| Crystal | Space group | Case | Theory | Remark | Result |
|---|---|---|---|---|---|
| CrMn2Si6 | C222 | - | r²SCAN shifted to the HSE06 gap | - | calculated offset of the absorption onset above the band gap 0.01 eV; photon energy hν at the 10 per micron onset of direct absorption 0.48 eV; direct contribution to the absorption coefficient at 589 nm 38 per μm; theoretical maximum power conversion efficiency of a 0.5 μm thick solar cell from direct absorption 5.7 % |
| wurtzite AlN | P63mc | Al vacancy | PBE0 | v_Al can rearrange into a lower defect | charge-state transition level (+/0) referenced to the VBM 1.41 eV; charge-state transition level (0/−) referenced to the VBM 2.39 eV; charge-state transition level (−/2−) referenced to the VBM 2.77 eV; charge-state transition level (2−/3−) referenced to the VBM 3.22 eV |
| Ti2WCu | P4/mmm, No. 123 | - | DFT-LDA | - | lowest zone-centre optic mode frequency (negative when imaginary) 145.9 cm-1 |
| Ra4Pd | P2/m, No. 10 | - | r²SCAN+rVV10 | - | electronic density of states N(EF) with SO coupling 0.53 per eV per atom |
| Bi-2223 (Sr2Ca2Bi2Cu3O10) | - | - | r²SCAN+U | - | E_form -1.91 eV atom⁻¹ |
| BaU4O10 | I4/mmm, No. 139 | - | HSE | - | largest absolute integrated magnetization in any U atomic sphere 1.69 μ_B |
| KTlTe2 | I4/mcm, No. 140 | - | DFT-LDA | - | E_form -0.56 eV atom⁻¹ |
| AgMg2AlTe4 | I-4, No. 82 | temperature: 300 | Boltzmann equation in r²SCAN | - | average lattice thermal conductivity at 300 K (r2SCAN) 2.94 W/(m K); smallest principal value of the lattice thermal conductivity tensor at 300 K from the Boltzmann transport equation with r²SCAN 2.69 W/(m K); max-to-min anisotropy ratio of the phonon thermal conductivity at 300 K from r²SCAN BTE calculations 1.14; mean fractional phonon linewidth at T = 300 K from r²SCAN Boltzmann transport calculations 1.44 %; proportion of κL due to wave-like phonon tunnelling at 300 K (Boltzmann equation, r2SCAN) 2.45 % |
| GaAlTe2 | P-6m2, No. 187 | evaluated at temperature T = 600 K | r²SCAN+rVV10 | - | median group velocity vg of the heat carriers in the direction of maximum thermal conductivity 1.5 km s⁻¹; median heat-carrier lifetime in the most thermally conductive direction 20 ps |
| BaCaZn2Ge2 | P-3m1 | (0001) surface, ending in half a plane of Ba over Ge | r²SCAN | - | tensile surface stress τ averaged over in-plane directions 0.4 N/m |
| GaAlO3 | R32, No. 155 | evaluated at temperature T = 600 K | r²SCAN | - | lattice thermal conductivity (kL) 6.8 W/(m K); κ_lat without phonon-isotope scattering 6.8 W/(m K); lattice contribution to the thermal conductivity with 100 nm grains 5.1 W/(m K); phonon thermal diffusivity 1.7 mm²/s; ρc_v 4.11 MJ/(m³ K); heat-capacity-weighted anharmonic phonon linewidth as a percentage of frequency 3.0 |
| AgCuSiS3 | Cc, No. 9 | - | HSE | - | E_form -0.52 eV atom⁻¹ |